First-principles data

1. hexagonal WRuO$_4$ (P$\bar{6}$m2): hybrid DFT (HSE06) (remark: another spin order may be lower) magnetic moment per formula unit 1.84 μB
2. orthorhombic VO$_2$ (Cmcm): DFT (r2SCAN) (remark: other calculations of this phase find no net moment) net magnetic moment 1.00 μB/formula unit
3. Mn4FeBe7 (P-3m1): DFT (r2SCAN) total spin moment 0.00 μB/formula unit
4. alpha-CuMoO$_4$: DFT (r2SCAN) magnetic moment per formula unit 0.33 μB
5. monoclinic Ba$_2$PF (P2$_1$/c): DFT (r2SCAN) total spin moment per formula unit 0.00 μB
6. tetragonal PdPt$_9$ (P4/m): DFT (r2SCAN) (remark: the magnetic order is undecided) net magnetic moment 2.51 μB/formula unit
7. monoclinic RbNi$_3$AlO$_8$ (Cm): r²SCAN+rVV10 net moment 0.00 μB/formula unit
8. orthorhombic LiBiO$_2$ (Iba2): r²SCAN+rVV10 net magnetic moment 0.00 μB per formula unit
9. tetragonal YCrCoSi$_2$ (P4/nmm): DFT (r2SCAN) net magnetic moment 0.00 μB per formula unit
10. tetragonal Ag$_2$CrGeO$_5$ (P4/nmm): PBE+U (remark: another spin order may be lower) magnetic moment 2.02 μB/formula unit
11. YCrO4 (I41/amd): DFT (r2SCAN) total spin moment per formula unit 1.00 μB
12. Tl2PdTe2 (Immm): r²SCAN+rVV10 magnetic moment 0.00 μB per formula unit
13. tetragonal BaLaFeO$_4$ (I4mm): DFT (PBEsol) (remark: other calculations of this phase find no net moment) total magnetic moment per formula unit 3.49 μB
14. cubic Sc$_3$BiO (Pm$\bar{3}$m): r²SCAN+rVV10 (remark: the magnetic order is undecided) total spin moment 2.06 μB per formula unit
15. triclinic CuV$_2$O$_6$ (P$\bar{1}$): r²SCAN+U (remark: the magnetic order is undecided) total spin moment 0.00 μB/formula unit
16. tetragonal CaPt$_2$O$_4$ (P4$_2$/mmc): DFT (PBEsol) net magnetic moment 0.00 μB per formula unit